Within MS-B86bl, CaIrRh [Imma] (on the lattice of SrIrRh) is found to have a DOS within ~0.2 eV of EF of 1.034 states/eV per atom.